Computed values

crystal  space group  method  remark  result
YBO₂Se  Cmc2₁  r2SCAN  -  unit cell volume (Z = 4) 388.4 Å³
Cu₂SbCl  P3m1  LDA  -  volume of the conventional unit cell 250.7 Å³; number of formula units Z 3; volume per atom 20.89 Å³
LiSn4S8  F-43m  r2SCAN  -  unit-cell volume 1185 Å³; number of atoms in the cell 52
Ca₂Ag₁₅In₂ intermetallic  R-3m  r2SCAN  -  unit cell volume (hexagonal axes, 57 atoms) 1142 Å³
calcium indium telluride CaIn₂Te₄  I422  r2SCAN  -  unit cell volume (Z = 2) 485.3 Å³
silver cadmium gallium sulfide AgCd₂GaS₄  Pmn2₁  optB88-vdW  -  volume of the unit cell 382.1 Å³; number of formula units Z 2
GeSe₂  P4₂/mnm  SOGGA11  -  volume of the unit cell (Z = 2) 144.1 Å³; volume per atom 24.02 Å³
LaRhGa intermetallic  C2/m  SevenNet-l3i5 (machine-learned potential)  doubtful: it relaxed to a cell whose proportions differ from the given one's by over 8%  unit cell volume 257.0 Å³; number of atoms in the cell 12; volume per atom 21.42 Å³
lithium silver telluride LiAgTe  F-43m  MACE-MPA-0 (machine-learned potential)  -  unit cell volume (Z = 4) 291.5 Å³
hafnium molybdenum nitride Hf₅MoN₆  C2/m  r2SCAN  -  cell volume V (24 atoms) 273.1 Å³
calcium platinum silicide Ca₂Pt₃Si  R-3m  r2SCAN  -  cell volume (hexagonal axes) 322.4 Å³; number of atoms in the cell 18
GeWO4  P21/c  PBEsol  -  unit cell volume (24 atoms) 321.1 Å³
Ti₂Ag intermetallic  P6₃/mmc  PBE  -  unit cell volume 105.6 Å³; number of atoms in the cell 6
Zr₂CO₂  P-3m1  r²SCAN+rVV10  -  volume of the unit cell (5 atoms) 59.65 Å³
MgIr₄Al₃ intermetallic  P4/mmm  r2SCAN  -  conventional cell volume (Z = 1) 108.9 Å³
Zr₃Si₃N₈  P-6  PBEsol  -  volume of the conventional unit cell (Z = 1) 189.3 Å³; volume per atom 13.52 Å³
AgH₄MoNSe₄  I-4  PET-OMAD-S+D3(BJ) (machine-learned potential)  -  unit cell volume (22 atoms) 354.3 Å³; volume per atom 16.11 Å³
ScZrNbSi₃O₁₂  I4₁md  r²SCAN0  -  unit-cell volume 748.1 Å³; number of formula units Z 4; volume per atom 10.39 Å³
barium yttrium niobium oxide Ba₂YNbO₆  Fm-3m  PBE  -  unit cell volume 618.4 Å³; number of atoms in the cell 40
KScIn₂I₅Cl  P1  PET-MAD-S 1.6 (machine-learned potential)  -  volume of the unit cell (10 atoms) 421.6 Å³
platinum phosphide Pt₂P  P4/mmm  LDA  -  conventional cell volume 46.26 Å³; number of formula units Z 1; volume per atom 15.42 Å³
NbW2GeSi5  Cm  rev-vdW-DF2  -  unit cell volume (18 atoms) 259.2 Å³
nickel rhenium oxide NiRe₂O₆  P2₁/c  r2SCAN  -  volume of the unit cell (Z = 2) 190.3 Å³
Ca₂Au₂AsSb  P3m1  PET-MAD-S 1.6 (machine-learned potential)  -  cell volume V 143.8 Å³; number of formula units Z 1; volume per atom 23.96 Å³
TiPtSSe₃  Pm  HSE06+D3(BJ)  -  unit cell volume 116.4 Å³; number of formula units Z 1
vanadium iron phosphide VFeP  P2₁/m  r2SCAN  -  conventional cell volume 206.3 Å³; number of atoms in the cell 18
Nb₃CO₂  Amm2  PBEsol  -  unit-cell volume 139.1 Å³; number of atoms in the cell 12
NaTa₂BS₂  P-3m1  r2SCAN  -  cell volume V (Z = 1) 95.22 Å³
zinc tantalum oxide ZnTa₂O₆  P4₂/mnm  PBEsol  -  volume of the unit cell (Z = 2) 206.0 Å³
zinc selenide ZnSe  Fm-3m  RPBE  -  conventional cell volume 159.0 Å³; number of formula units Z 4
Cd₃Zn₂S₃Se₂  R3m  Stillinger-Weber (force field)  -  unit cell volume (hexagonal axes) 720.6 Å³; number of formula units Z 3; volume per atom 24.02 Å³
barium manganese antimonide BaMnSb₂  I4/mmm  SevenNet-0 (machine-learned potential)  -  volume of the unit cell (16 atoms) 497.0 Å³